Computed values

| Formula | Space group | System | Method | Result |
|---|---|---|---|---|
| AsCuGa2Te2 | I-4m2, No. 119 | - | hybrid DFT (HSE06) | min[E_CB2(k) − E_CB1(k)] for k near the CBM (HSE06, up to 5 eV) 0.61 eV |
| Ba3Ti3O6(BO3)2 | P-62m | carriers: electrons | hybrid DFT (HSE06) | min[E_CB2(k) − E_CB1(k)] for k near the CBM (HSE06, up to 5 eV) 0.45 eV |
| indium(III) selenide | Cmc2_1, No. 36 | carriers: electrons | hybrid DFT (HSE06) | min[E_CB2(k) − E_CB1(k)] for k near the CBM (HSE06, up to 5 eV) 0.47 eV; HSE06 limited electron DOS mass 0.29 m_0 |
| HfO5Y2 | Cmcm, No. 63 | - | hybrid DFT (HSE06) | min[E_CB2(k) − E_CB1(k)] for k near the CBM (HSE06, up to 5 eV) 1.15 eV |